Computed values

[r2SCAN+rVV10] La3IrNSe in P21/m: ρλ product along the least favorable axis = 53.3 ×10⁻¹⁶ Ω m²
[r2SCAN meta-GGA] Cr-Ru-Rh compound CrRuRh2 in Pmm2 (remark: metallic, and in good metals electrons carry most of the heat): ratio of bulk modulus to shear modulus = 1.82, P-wave velocity V_P = 6.23 km s⁻¹, shear-wave speed c_s = 3.51 km s⁻¹, average elastic wave velocity v_m = 3.91 km s⁻¹, θ_Debye = 489 K, minimum lattice contribution to the thermal conductivity = 1.3 W/m·K
[r2SCAN meta-GGA] zinc iron chromium sulfide Zn3FeCr8S16 in R3m, at a temperature of 300 K: 50% quantile of the κ_L-weighted phonon frequency distribution = 67 1/cm, 90% quantile of the κ_L-weighted phonon frequency distribution = 121 1/cm
[MACE-MPA-0 (machine-learned potential)] hafnium indium phosphide Hf3InP in Cmcm: ΔH_f = -0.59 eV per atom
[DFT (PBEsol)] In4P2AsSb in P-4m2: c44 = 33.65 GPa, Poisson's ratio (Voigt–Reuss–Hill average) = 0.301, empirically estimated Vickers hardness = 3.908 GPa, longitudinal wave velocity of the polycrystalline aggregate = 4.151 km s⁻¹, transverse sound velocity v_t of the polycrystalline aggregate = 2.215 km s⁻¹, Debye temperature from elastic wave velocities = 241.9 K
[r2SCAN meta-GGA] Ti-Nb-Ir compound Ti4NbIr3 in Pmmm: plasma energy = 3.76 eV, √⟨v_F²⟩ = 3.76 ×10⁵ m/s, ρ_0 × λ = 14.0 ×10⁻¹⁶ Ω m², plasma frequency along the direction where it is lowest = 2.70 eV, maximum plasma energy ħω_p = 5.05 eV, product of bulk resistivity and mean free path (ρ_0λ) along the optimal axis = 7.66 ×10⁻¹⁶ Ω m²
[r2SCAN shifted to the HSE06 gap] Ba2AlSbO6 in Fm-3m: photon energy at which the direct absorption coefficient reaches 10 μm⁻¹ = 5.57 eV, 589 nm absorption coefficient due to k-conserving transitions = 0.00 per μm, ideal PCE at 0.5 μm absorber thickness (direct transitions only) = 0.7 %
[r2SCAN meta-GGA] Mg3PN3 in P63/mmc: c44 = 90.88 GPa, Poisson's ratio (Voigt–Reuss–Hill average) = 0.289, longitudinal wave velocity of the polycrystalline aggregate = 8.113 km s⁻¹, transverse sound velocity v_t of the polycrystalline aggregate = 4.419 km s⁻¹, Debye temperature from elastic wave velocities = 625.2 K